| Crystal | Symmetry | System | Method | Result |
|---|---|---|---|---|
| BaAgAu$_2$In | I$\bar{4}$m2, tetragonal | - | r2SCAN | plasma frequency 4.89 eV; root-mean-square Fermi velocity 8.21 ×10⁵ m/s; ρλ 17.3 ×10⁻¹⁶ Ω m²; minimum plasma frequency 4.33 eV; ħω_p (max) 5.15 eV; product of resistivity and electron mean free path along the most favourable axis 15.6 ×10⁻¹⁶ Ω m² |
| ordered Bi$_2$Te$_{1.5}$Se$_{1.5}$ | Cm, monoclinic | for T = 300 K | r2SCAN+rVV10 | intragrain lattice thermal conductivity along a for a grain size of 100 nm 0.34 W/(m K); intragrain lattice thermal conductivity along b for a grain size of 100 nm 1.5 W/(m K); phonon thermal conductivity in the c direction inside one 100 nm grain 1.3 W/(m K) |
| La$_2$NiInO$_6$ | P2$_1$/c, monoclinic | - | r2SCAN+U | T$_{Curie}$ 41 K; mean-field ordering temperature 51 K; Weiss temperature θ$_W$ 51 K; magnon bandwidth 42 meV; spin wave stiffness D 146 meV Å²; exchange constant A 0.46 pJ/m |
| GeS$_2$F$_{12}$ | Pnnm, orthorhombic | - | HSE06 | computed E$_g$ 7.2 eV |